Calculations on Pd2Tl (Pnma) with r2SCAN, quasi-harmonic to first order yield a mean linear thermal expansion at 300 K by r2SCAN of 16.93 10⁻⁶/K, a mean linear thermal expansion from 300 to 1000 K by r2SCAN of 17.2 10⁻⁶/K, a mean Grüneisen parameter at 300 K by r2SCAN of 2.71 and a thermal pressure coefficient at 300 K by r2SCAN of 6.36 MPa/K.

With r2SCAN, quasi-harmonic to first order, we obtain for Cu9 Mg1 Sn2 (P-4m2) a mean linear thermal expansion at 300 K by r2SCAN of 19.7 10⁻⁶/K, a mean Grüneisen parameter at 300 K by r2SCAN of 2.46 and a thermal pressure coefficient at 300 K by r2SCAN of 7.04 MPa/K.

Calculations on Al3 Fe4 (I4/mmm) with r2SCAN, quasi-harmonic to first order yield a mean linear thermal expansion at 300 K by r2SCAN of 11.3 10⁻⁶/K, a mean linear thermal expansion from 300 to 1000 K by r2SCAN of 12.4 10⁻⁶/K, a mean Grüneisen parameter at 300 K by r2SCAN of 1.57 and a thermal pressure coefficient at 300 K by r2SCAN of 4.55 MPa/K.

Calculations on RuIr2 (P-3m1) with r2SCAN, quasi-harmonic to first order yield a mean linear thermal expansion at 300 K by r2SCAN of 6.69 10⁻⁶/K, a mean linear thermal expansion from 300 to 1000 K by r2SCAN of 7.0 10⁻⁶/K, a mean Grüneisen parameter at 300 K by r2SCAN of 2.50 and a thermal pressure coefficient at 300 K by r2SCAN of 7.20 MPa/K.

Calculations on O6 W1 Y2 (P212121) with r2SCAN, quasi-harmonic to first order yield a mean linear thermal expansion at 300 K by r2SCAN of 6.7 10⁻⁶/K, a mean linear thermal expansion from 300 to 1000 K by r2SCAN of 7.8 10⁻⁶/K, a mean Grüneisen parameter at 300 K by r2SCAN of 1.19 and a thermal pressure coefficient at 300 K by r2SCAN of 2.90 MPa/K.